According to SevenNet-0 (machine-learned potential), the (10-10) surface of Ni2CuIn2 in P-3m1 (14.3 Å film) has a surface energy of 1.35 J/m2.
At the r²SCAN level, rhombohedral Ni6InP in R-3m shows a nearest neighbours (Ni–P) of 2.11 Å, a nearest neighbours (Ni–Ni) of 2.33 Å and a nearest neighbours (Ni–In) of 2.62 Å.
According to r²SCAN, orthorhombic CaYFe2O6 in Pmn2_1 has a mean spins with what they induce (Fe) of 4.28 μB.
At the GGA-PBEsol level, tetragonal NaIn2ClBr2 in I4/mmm (remark: doubtful: the cell is unstable against strain in DFT) shows an elastic constant C11 of 28.02 GPa, an elastic constant C12 of 21.64 GPa, an elastic constant C13 of 7.67 GPa, an elastic constant C33 of 33.49 GPa and an elastic constant C44 of -7.16 GPa.
According to r²SCAN, monoclinic Na2MgO2 in P2_1/c has a field gradient Vzz (Mg) of 1.90 ×10²¹ V/m², a field gradient's asymmetry (Mg) of 0.68, a quadrupole coupling size (Mg) of 9.14 MHz and a highest NQR line (Mg) of 2.55 MHz.
At the r2SCAN+rVV10 level, monoclinic Tl2ReCl4F2 in C2/m shows a net moment of 0.00 μB/atom.
According to r²SCAN, orthorhombic KAgIn in Cmcm has a bulk modulus of 28 GPa.
At the r2SCAN + spin-orbit coupling level, orthorhombic Na2CuMgBr5 in Cmc2_1 shows a r2SCAN gap with the coupling of 2.29 eV.